First-principles data

- half-Heusler TiPdSn: r2SCAN cell volume (12 atoms) 235.6 Å³, volume per atom 19.63 Å³
- Pb3STe2 in P-3m1: HISS cell volume V (Z = 1) 188.5 Å³
- Ba$_{15}$Cu$_8$ScO$_{24}$ in #1: r2SCAN+U unit cell volume 814.6 Å³, number of formula units Z 1
- ScNi$_2$Si$_2$ in #139: LDA+U unit cell volume (Z = 2) 132.4 Å³
- NiAl$_2$ in #12: PBEsol cell volume V 160.3 Å³, number of atoms in the cell 12
- Pt$_5$ZnAl$_2$ in #65: r2SCAN unit cell volume (Z = 2) 233.0 Å³
- Ga$_2$BPAs$_2$ in #44: PBEsol cell volume 220.9 Å³, number of formula units Z 2
- LaPdSb$_2$ in #129: HSE06 unit cell volume 205.4 Å³, number of formula units Z 2, volume per atom 25.67 Å³
- Ti$_2$Bi$_5$O$_{12}$ in #12: r2SCAN+rVV10 volume of the conventional unit cell (Z = 2) 528.0 Å³
- WCrReP in #121: r2SCAN volume of the conventional unit cell (Z = 8) 434.2 Å³
- Eu$_2$CoC$_4$ in #72: PBE+U volume of the unit cell 433.4 Å³, number of formula units Z 4
- Al$_5$N$_4$P in #119: r2SCAN unit-cell volume (Z = 2) 239.7 Å³